When K2MnH9 (P-62m) is calculated with HSE06 hybrid DFT, the calculated VBM–CBM gap is 5.35 eV.